DFT (PBEsol) run on YRe2SiC (space group Cmcm) finished: volume of the conventional unit cell = 306.6 Å³, number of formula units Z = 4, volume per atom = 15.33 Å³
DFT (PBEsol) run on Sr-Mg-Ni-Sn compound SrMgNi4Sn2 (space group R-3m, no. 166) finished: unit cell volume (hexagonal axes) = 415.7 Å³, number of formula units Z = 3
DFT (PBEsol) run on MgZn2HgSe4 (magnesium zinc mercury selenide) (space group I-4, no. 82) finished: volume of the conventional unit cell = 396.7 Å³, number of formula units Z = 2
DFT (PBEsol) run on Hf3TaP4 (hafnium tantalum phosphide) (space group P3m1, no. 156) finished: cell volume = 136.4 Å³, number of atoms in the cell = 8
r2SCAN meta-GGA run on Ge2Si2Ti3Zr (space group Pm, no. 6) finished: conventional cell volume = 129.0 Å³, number of formula units Z = 1
PET-OMat-S (machine-learned potential) run on B2GaN2P (space group P3m1, no. 156) finished: unit cell volume (6 atoms) = 59.28 Å³
MACE-MPA-0 (machine-learned potential) run on Ge2SiSn (space group R-3m, no. 166) finished: cell volume V (hexagonal axes) = 604.3 Å³, number of formula units Z = 6
SOGGA run on YInSe2 (yttrium indium selenide) (space group R-3m, no. 166) finished: unit cell volume (hexagonal axes, Z = 3) = 319.8 Å³
DFT (PBEsol) run on GeSi (space group R-3m, no. 166) finished: conventional cell volume (hexagonal axes) = 257.4 Å³, number of formula units Z = 6
vdW-DF-C09 run on Pt-Rh compound Pt3Rh (space group Pm-3m, no. 221) finished: cell volume V (Z = 1) = 59.07 Å³
EAM (force field) run on W-Mo compound W5Mo3 (space group P4/mmm, no. 123) finished: unit cell volume (8 atoms) = 127.1 Å³
DFT (PBEsol) run on Zr-Al compound Zr10Al7 (space group P-31m, no. 162) finished: conventional cell volume = 340.0 Å³, number of formula units Z = 1
HSEsol run on Ba23PbMo8O48 (space group P-1) finished: unit-cell volume = 1295 Å³, number of formula units Z = 1
SevenNet-l3i5 (machine-learned potential) run on L12 FePd3 finished: conventional cell volume = 59.22 Å³, number of formula units Z = 1, volume per atom = 14.81 Å³
PET-MAD-S 1.6 (machine-learned potential) run on Ti3AlC (titanium aluminum carbide) (space group Pm-3m, no. 221) finished: volume of the unit cell (5 atoms) = 72.37 Å³
PET-OMat-S (machine-learned potential) run on AgCu2GaTe4 (silver copper gallium telluride) (space group Pmm2, no. 25) finished: conventional cell volume (Z = 1) = 225.6 Å³, volume per atom = 28.20 Å³
PET-MAD-S 1.6 (machine-learned potential) run on Au2Ba2CS (space group P-6m2, no. 187) finished: cell volume V (Z = 1) = 142.8 Å³
PET-MAD-S 1.6 (machine-learned potential) run on Ni4O3Se (space group I-42m, no. 121) finished: unit cell volume (Z = 2) = 185.2 Å³, volume per atom = 11.58 Å³
MACE-MPA-0 (machine-learned potential) run on NaCrWS4 (sodium chromium tungsten sulfide) (space group P2/m, no. 10) finished: volume of the conventional unit cell (Z = 1) = 141.4 Å³
optB88-vdW run on LaNi2Mg (space group R-3m) finished: unit cell volume (hexagonal axes) = 233.9 Å³, number of atoms in the cell = 12
r2SCAN meta-GGA run on In4PTe3 (space group Pm-3m, no. 221) finished: unit cell volume = 223.0 Å³, number of formula units Z = 1
DFT (PBEsol) run on Ti2SnSi3O12 (space group P1) finished: unit cell volume = 278.4 Å³, number of formula units Z = 1
DFT (PBEsol) run on Sc2GaN3 (scandium gallium nitride) (space group P-3m1, no. 164) finished: volume of the conventional unit cell = 63.32 Å³, number of formula units Z = 1
r2SCAN meta-GGA run on C54 TiGe2 (space group Fddd) finished: conventional cell volume = 379.7 Å³, number of formula units Z = 8, volume per atom = 15.82 Å³
MACE-MPA-0 (machine-learned potential) run on RhTa3O8 (rhodium tantalum oxide) (space group P2/m, no. 10) finished: conventional cell volume = 144.9 Å³, number of formula units Z = 1
rigid-ion Morse (force field) run on SrMg2Ti2O7 (strontium magnesium titanium oxide) (space group Cm, no. 8) finished: volume of the unit cell (48 atoms) = 561.8 Å³
DFT (PBEsol) run on CaSi2Ge2 (space group P-3m1) finished: unit cell volume (Z = 1) = 103.5 Å³
B3LYP run on sodium niobate (NaNbO3) (space group R-3c, no. 167) finished: unit-cell volume (hexagonal axes) = 360.3 Å³, number of formula units Z = 6
r2SCAN meta-GGA run on Cd4S2SeTe (space group I-4, no. 82) finished: unit-cell volume = 456.3 Å³, number of atoms in the cell = 16, volume per atom = 28.52 Å³
rev-vdW-DF2 run on PdV2S6 (palladium vanadium sulfide) (space group C2/m, no. 12) finished: unit-cell volume (18 atoms) = 306.2 Å³, volume per atom = 17.01 Å³
r2SCAN meta-GGA run on Nb-Fe-Co compound Nb2Fe3Co (space group R-3m, no. 166) finished: unit cell volume (hexagonal axes) = 245.2 Å³, number of formula units Z = 3, volume per atom = 13.62 Å³
DFT (PBEsol) run on SiSn (space group Iba2, no. 45) finished: cell volume = 385.9 Å³, number of formula units Z = 8